We ran r²SCAN on Ti2VS3 (P6322, hexagonal) and found that its unit cell volume is 172.1 Å³ and its number of formula units Z is 2.
When Ca2N (R-3m, rhombohedral) is calculated with PBEsol, the conventional cell volume (hexagonal axes, 9 atoms) is 208.7 Å³.
When K3Co12Ge2As34 (C2/m, monoclinic) is calculated with r²SCAN, the conventional cell volume (102 atoms) is 1710 Å³.
When Si5C2Ge3 (R3m, rhombohedral) is calculated with r²SCAN, the unit cell volume (hexagonal axes) is 497.1 Å³, the number of formula units Z is 3 and the volume per atom is 16.57 Å³.
When Mg3SSe2 (P3m1) is calculated with LDA (remark: doubtful: the cell isn't fully relaxed), the unit cell volume (Z = 1) is 148.1 Å³ and the volume per atom is 24.69 Å³.
We ran r²SCAN on Au and found that its cell volume (4 atoms) is 70.37 Å³.
We ran LAK on BaV6O11 (P63/mmc, hexagonal) and found that its conventional cell volume (36 atoms) is 398.5 Å³.
We ran rev-vdW-DF2 on Nb2WAl (Fm-3m, cubic) and found that its cell volume is 269.2 Å³ and its number of atoms in the cell is 16.
When Co2Al5 (P63/mmc, hexagonal) is calculated with PBE, the cell volume V is 387.2 Å³ and the number of atoms in the cell is 28.
When RuNiCu (I4mm, tetragonal) is calculated with PBE, the unit-cell volume (6 atoms) is 74.07 Å³.
When ZrMoSn2S8 (C2/m) is calculated with HSE12s+SOC, the volume of the conventional unit cell is 552.4 Å³ and the number of formula units Z is 2.
We ran HSEsol on Ag2ZnSiS4 (Pc) and found that its cell volume is 325.3 Å³, its number of atoms in the cell is 16 and its volume per atom is 20.33 Å³.
We ran PBE+U on FeVF8 (P21, monoclinic) and found that its volume of the unit cell is 315.0 Å³ and its number of formula units Z is 2.
We ran r2SCAN+rVV10 on Rh2ZrS5 (P-1, triclinic) and found that its unit cell volume is 307.5 Å³ and its number of atoms in the cell is 16.
We ran SevenNet-l3i5 (machine-learned potential) on Hf2MnCo (I4mm) and found that its cell volume is 502.0 Å³ and its number of formula units Z is 8.
We ran revPBE on Na2O (Fm-3m) and found that its volume of the conventional unit cell (Z = 4) is 183.0 Å³.